Calculated properties

| Crystal | Symmetry | System | Functional | Binding energy from the valence band top [eV] | Binding energy shift [eV] | Initial state part of the shift [eV] | Screening part of the shift [eV] |
|---|---|---|---|---|---|---|---|
| orthorhombic CsNaSnO₃ | #63 | O 1s, reference: IrO2, in space group 136 | r²SCAN | 528.28 | -1.72 | -3.36 | 1.64 |
| AgInS2 | Pna21 | In 3d core level, reference: indium, in space group 139 | r²SCAN | 444.21 | 0.31 | -0.60 | 0.91 |